Calculated properties

| Crystal | Space group | Theory | Mn²⁺ luminescence energy from r2SCAN+U [eV] |
|---|---|---|---|
| Ca2SnO4 | Pbam | r²SCAN+U, scaled to measurement | 1.75 |